First-principles data

- RbAuBr₃ (C2/m, #12): r2SCAN+rVV10 shifted to the HSE06 gap refractive index at long wavelengths 3.02, electronic permittivity 9.11, birefringence at long wavelengths 1.574, birefringence at 589 nm 0.947, onset of direct absorption at 1 per μm 0.86 eV
- AcUZrS₆ (P3̄1c, #163): r2SCAN+rVV10 shifted to the HSE06 gap refractive index at long wavelengths 2.47, electronic permittivity 6.10, refractive index at 589 nm 2.64, birefringence at long wavelengths 0.123, birefringence at 589 nm 0.161, onset of direct absorption at 1 per μm 3.05 eV